DFT results

Formula; Symmetry; Method; Minimum first-shell distance around Rb [Å]; Maximum first-shell Rb–neighbour separation r_max [Å]
CsRb₅Au₂Br₄; #12; DFT (r2SCAN); 3.422; 3.524